Computed values

LaCu₃ (Cmcm, no. 63) | r2SCAN meta-GGA | total magnetic moment per formula unit: 0.00 μB
Na4SiO4 (P-1) | r²SCANh | total magnetic moment per formula unit: 0.00 μB
AgCrZrSe4 (Imma) | r2SCAN meta-GGA | total magnetic moment per formula unit: 0.00 μB
rock-salt TmSb | HSEsol (remark: other calculations of this phase find no net moment) | total magnetic moment per formula unit: 1.49 μB
TaMoCo₄Ni₂ (Amm2, no. 38) | DFT-LDA (remark: another spin order may be lower) | total magnetic moment per formula unit: 0.60 μB
Sr₃TiV₂O₉ (C2, no. 5) | r²SCAN+U | total magnetic moment per formula unit: 0.00 μB
Sc₅Si₂Te (Cmcm, no. 63) | r²SCAN+rVV10 | total magnetic moment per formula unit: 0.00 μB
Mn₃FeCoPd₂Ni (C2/m, no. 12) | DFT (PBEsol) (remark: another spin order may be lower) | total magnetic moment per formula unit: 17.35 μB
Cu2HgSnS4 (I-42m) | HSE06 hybrid DFT | total magnetic moment per formula unit: 0.00 μB
ScGaO₃ (C2/m, no. 12) | r2SCAN meta-GGA | total magnetic moment per formula unit: 0.00 μB
SrCo₂P₂O₈ (P-1, no. 2) | PBE+U (remark: other calculations of this phase find no net moment) | total magnetic moment per formula unit: 3.00 μB
Na4Sr2SiAs4 (Cc) | HSE06 hybrid DFT | total magnetic moment per formula unit: 0.00 μB
Fe2VSi (Fm-3m) | r2SCAN meta-GGA | total magnetic moment per formula unit: 0.00 μB
Bi₂Ti₂O₇ (I-42d, no. 122) | DFT (PBEsol) | total magnetic moment per formula unit: 0.00 μB
Co₅Ir₄ (I4/mmm, no. 139) | r2SCAN meta-GGA | total magnetic moment per formula unit: 10.01 μB
InGaSe2 (P63mc) | HSE06+D3 | total magnetic moment per formula unit: 0.00 μB